crystal & space group & system & functional & result & lab value \\
\hline
Pt3CoTlO8 & R-3m & - & r²SCAN+rVV10 & incompressibility 59 GPa & - \\
CsSbF6 & R-3 & on the lattice of CsBrF6 & DFT-PBEsol & ⟨dNN⟩ 2.059 Å; mean distance d_avg of the 6 nearest atoms from the Sb site 1.910 Å & - \\
(010) ordered In0.5Ga0.5N surface & Pmc21 & 5.8 Å slab & DFT-PBEsol & ⟨dNN⟩ 1.953 Å; distance between the top and bottom atomic planes of the slab 3.759 Å; minimum distance between any two atoms 1.914 Å & - \\
YOBr & I4/mmm & - & hybrid DFT (HSE06) & calculated lowest direct bandgap 5.87 eV & - \\
Ta5NbN6 & Pmm2 & neutral N vacancy (site 3 of 4), 24-atom cell & DFT (r2SCAN) & electronic DOS in a window of about ±0.4 eV centered on the Fermi energy 0.237 states/eV per atom & - \\
IrFeSi & Pnma & - & DFT (r2SCAN) & E_form -0.4 eV/atom & - \\
rutile GeO2 & - & - & DFT-PBEsol & unit-cell parameter a 4.426 Å; unit-cell parameter c 2.887 Å; crystal density 6.144 g/cm^3; ⟨dNN⟩ 1.885 Å; avg. distance from Ge to its 6 NNs 1.896 Å & a = 4.4, c = 2.9 Å (tetragonal), density = 6.28 g/cm³ (argutite, from X-ray cell) \\
hcp Ag & - & under an applied pressure of 1.5 GPa & DFT (LDA) & wavenumber of the lowest-lying optical phonon at the Brillouin zone centre (negative if imaginary) 84.72 cm^-1 & - \\
Zn2SeCl2 & P-4m2 & - & G0W0 with spin-orbit coupling & calculated E_gap 3.5 eV & - \\
FeSi2 & Fm-3m & - & DFT-PBE & crystal density 4.76 g/cm^3; ΔE vs. competing phases 187 meV/atom; E_coh per atom 4.93 eV/atom; Fermi-level density of states 0.88 per eV per atom & FeSi2 (Cmce): density = 4.94 g/cm³ (298 K, X-ray density) \\
Sm2ZrN2S2 & R-3m & - & r²SCAN+rVV10 & V/N 19 Å³/atom & - \\
ordered Sc0.75Al0.25N & I4/mmm & under biaxial strain of -0.5% in the (001) plane & DFT-PBEsol & stiffness matrix element C33 424.2 GPa; stiffness matrix element C44 181.5 GPa; ΔE vs. the undeformed cell 0.832 meV/atom; mean biaxial stress (tension positive) -2.313 GPa; Poisson's ratio νH in the Hill approximation 0.200; polycrystalline longitudinal elastic wave velocity vl 10.22 km/s & - \\
AgCu2Ni & P4/mmm & - & DFT-PBEsol & E_form 0.1 eV/atom & - \\
GaNaO2 & I-42d & - & r²SCAN, harmonic & r2SCAN frequency of the lowest optical mode at Γ (negative values denote imaginary frequencies) 144 cm^-1; maximum Γ-point phonon frequency ω_max (r²SCAN, no non-analytic term correction) 738 cm^-1; minimum r2SCAN phonon frequency at cell-doubling zone-boundary points (negative if imaginary) 59 cm^-1; frequency of the most unstable phonon mode from r2SCAN (negative, or 0 if all modes are stable) 0 cm^-1; maximum phonon wavenumber at the r2SCAN level 756 cm^-1; avg. phonon freq. (DFT, r2SCAN) 336 cm^-1 & - \\
wurtzite CdS & P63mc & - & DFT-PBEsol & wavenumber of the lowest-lying optical phonon at the Brillouin zone centre (negative if imaginary) 44.15 cm^-1; average κL at 300 K 13.75 W/m-K; 300 K lattice thermal conductivity (LTC) transverse to the c axis 13.39 W/m-K; κL,c(300 K) 14.47 W/m-K; mean phonon thermal conductivity κph at 300 K, excluding phonon-isotope scattering 14.48 W/m-K & thermal conductivity = 0.2 W/(cm K) (300 K), thermal conductivity = 14 W/(m K) (greenockite, in the basal plane), thermal conductivity = 20 W/(m K) (along c, 300 K) \\
Na2MnTe2 & Ibam & - & DFT (r2SCAN) & largest local moment 4.22 μ_B; Js 0.00 T; lowest energy among non-FM spin configurations, referenced to FM -185 meV per magnetic atom & - \\